First-principles data

crystal  space group  theory  unit cell volume [Å³]  number of formula units Z
Rb3TlI4  I4/mmm  r²SCAN+rVV10  750.2  2
Tl7Pt3  Im-3m  DFT (PBEsol)  923.1  4